Cs2AgAu (Amm2) / r2SCAN meta-GGA / ε″ (interband, 3 eV) 3.7 / ε″ (interband, 5 eV) 3.2
Ca₃Zn₂Ga₄ (C2/m) / r2SCAN meta-GGA / ε″ (interband, 3 eV) 11 / ε″ (interband, 5 eV) 5.4
LaTiRh (P4/nmm) / r2SCAN meta-GGA / ε″ (interband, 0.5 eV) 42 / ε″ (interband, 0.75 eV) 21 / ε″ (interband, 1 eV) 21 / ε″ (interband, 1.25 eV) 30 / ε″ (interband, 1.5 eV) 23 / ε″ (interband, 2 eV) 17
Hf₂NbVGe₂ (Immm) / r2SCAN meta-GGA / ε″ (interband, 3 eV) 15 / ε″ (interband, 5 eV) 9.4
Sc₅Cu₄Ag (P4/mmm) / r2SCAN meta-GGA / ε″ (interband, 0.5 eV) 85 / ε″ (interband, 0.75 eV) 29 / ε″ (interband, 1 eV) 11 / ε″ (interband, 1.25 eV) 7.4 / ε″ (interband, 1.5 eV) 6.9 / ε″ (interband, 2 eV) 6.5
Sr₂GaBi₅ (I4mm) / r2SCAN+rVV10 / ε″ (interband, 3 eV) 7.8 / ε″ (interband, 5 eV) 5.4
ScNbGa (P4/nmm) / r2SCAN meta-GGA / ε″ (interband, 3 eV) 14 / ε″ (interband, 5 eV) 7.4
Sc₃Cu₃GeSi₂ (P6̄2m) / r2SCAN meta-GGA / ε″ (interband, 0.5 eV) 13 / ε″ (interband, 0.75 eV) 20 / ε″ (interband, 1 eV) 30 / ε″ (interband, 1.25 eV) 26 / ε″ (interband, 1.5 eV) 24 / ε″ (interband, 2 eV) 20
Ca₃Au₂Zn₂As₄ (P3̄m1) / r2SCAN meta-GGA / ε″ (interband, 0.5 eV) 7.7 / ε″ (interband, 0.75 eV) 9.9 / ε″ (interband, 1 eV) 6.0 / ε″ (interband, 1.25 eV) 4.0 / ε″ (interband, 1.5 eV) 3.6 / ε″ (interband, 2 eV) 5.0
Ni2Zn3In (P6/mmm) / r2SCAN meta-GGA / ε″ (interband, 0.5 eV) 50 / ε″ (interband, 0.75 eV) 21 / ε″ (interband, 1 eV) 12 / ε″ (interband, 1.25 eV) 6.4 / ε″ (interband, 1.5 eV) 5.3 / ε″ (interband, 2 eV) 15
Li₈Sm₇Ge₁₀ (Cmmm) / r2SCAN meta-GGA / ε″ (interband, 0.5 eV) 44 / ε″ (interband, 0.75 eV) 22 / ε″ (interband, 1 eV) 17 / ε″ (interband, 1.25 eV) 15 / ε″ (interband, 1.5 eV) 14 / ε″ (interband, 2 eV) 17
CsHgPo (Immm) / r2SCAN+rVV10 / ε″ (interband, 0.5 eV) 6.4 / ε″ (interband, 0.75 eV) 4.2 / ε″ (interband, 1 eV) 3.2 / ε″ (interband, 1.25 eV) 3.3 / ε″ (interband, 1.5 eV) 4.8 / ε″ (interband, 2 eV) 6.3
Hf2In (I4/mmm) / r2SCAN meta-GGA / ε″ (interband, 0.5 eV) 16 / ε″ (interband, 0.75 eV) 17 / ε″ (interband, 1 eV) 18 / ε″ (interband, 1.25 eV) 22 / ε″ (interband, 1.5 eV) 22 / ε″ (interband, 2 eV) 25
FrPtTl (C2/m) / r2SCAN meta-GGA / ε″ (interband, 3 eV) 9.7 / ε″ (interband, 5 eV) 3.1
MgHfNiIr (F4̄3m) / r2SCAN meta-GGA / ε″ (interband, 0.5 eV) 64 / ε″ (interband, 0.75 eV) 53 / ε″ (interband, 1 eV) 32 / ε″ (interband, 1.25 eV) 15 / ε″ (interband, 1.5 eV) 12 / ε″ (interband, 2 eV) 8.0
Ta₂AuZn (P4mm) / r2SCAN meta-GGA / ε″ (interband, 3 eV) 14 / ε″ (interband, 5 eV) 13
NbNi4Pd (F-43m) / r2SCAN meta-GGA / ε″ (interband, 0.5 eV) 63 / ε″ (interband, 0.75 eV) 81 / ε″ (interband, 1 eV) 74 / ε″ (interband, 1.25 eV) 62 / ε″ (interband, 1.5 eV) 43 / ε″ (interband, 2 eV) 28
LaAu2 (P6/mmm) / r2SCAN meta-GGA / ε″ (interband, 0.5 eV) 50 / ε″ (interband, 0.75 eV) 44 / ε″ (interband, 1 eV) 31 / ε″ (interband, 1.25 eV) 27 / ε″ (interband, 1.5 eV) 23 / ε″ (interband, 2 eV) 6.5
C15 SrRh₂ / r2SCAN meta-GGA / ε″ (interband, 0.5 eV) 66 / ε″ (interband, 0.75 eV) 55 / ε″ (interband, 1 eV) 48 / ε″ (interband, 1.25 eV) 42 / ε″ (interband, 1.5 eV) 40 / ε″ (interband, 2 eV) 18
CaNi (Pnma) / r2SCAN meta-GGA / ε″ (interband, 0.5 eV) 47 / ε″ (interband, 0.75 eV) 32 / ε″ (interband, 1 eV) 21 / ε″ (interband, 1.25 eV) 23 / ε″ (interband, 1.5 eV) 19 / ε″ (interband, 2 eV) 15
Eu₃Ag₂ (P4/mbm) / r2SCAN meta-GGA / ε″ (interband, 3 eV) 4.9 / ε″ (interband, 5 eV) 3.3
La₂CuN (Cmcm) / r2SCAN meta-GGA / ε″ (interband, 3 eV) 8.2 / ε″ (interband, 5 eV) 6.1
Ca₂RhB₁₀ (Pbam) / r2SCAN meta-GGA / ε″ (interband, 3 eV) 7.9 / ε″ (interband, 5 eV) 5.1
Y₂Pd₄InGe₃ (P4̄m2) / r2SCAN meta-GGA / ε″ (interband, 0.5 eV) 63 / ε″ (interband, 0.75 eV) 35 / ε″ (interband, 1 eV) 26 / ε″ (interband, 1.25 eV) 19 / ε″ (interband, 1.5 eV) 14 / ε″ (interband, 2 eV) 11